compound; space group; system; theory; V/N [Å³ per atom]
HgNi4O5; R-3m; -; r2SCAN+U; 10.5
U2O2Cl5; Cmmm; -; r²SCAN; 27.0
MgCrRh2; P4/mmm; -; r2SCAN-L; 14.3
RbK3Zn2As2H2; Pm; -1.2% uniaxial strain along [001]; LDA; 24.2